DFT results

Compound  Symmetry  Method  Result
ZrPbO4  #13  r2SCAN+rVV10  G-modulus 59 GPa; elastic modulus (E) 156 GPa
Pt5Rh5V2  #12  r2SCAN meta-GGA  G-modulus 137 GPa; elastic modulus (E) 353 GPa; Poisson's ratio 0.29; ρ 15.5 g/cm^3; B 274 GPa; Ranganathan–Ostoja-Starzewski anisotropy index 0.36